Simulation summary

We ran r2SCAN on Na2SnGe2O6(OH)2 (space group P-1, no. 2) and found that its first-order pressure coefficient of the electronic gap is 38.1 meV/GPa, its calculated volume deformation potential of the band gap aV is -2.37 eV, its calculated derivative of the smallest direct gap with respect to ln V is -2.65 eV and its bulk modulus is 62.3 GPa.
When K3La(AsO4)2 (space group P21) is calculated with r2SCAN, the first-order pressure coefficient of the electronic gap is 73.1 meV/GPa, the calculated volume deformation potential of the band gap aV is -3.53 eV, the calculated derivative of the smallest direct gap with respect to ln V is -3.36 eV and the bulk modulus is 48.3 GPa.
When BaTiIrO6 (space group P312, no. 149) is calculated with r2SCAN, the first-order pressure coefficient of the electronic gap is -1.9 meV/GPa, the calculated volume deformation potential of the band gap aV is 0.17 eV, the calculated derivative of the smallest direct gap with respect to ln V is 0.05 eV, the logarithmic volume derivative of the magnetic moment is 0.03 and the bulk modulus is 92.7 GPa.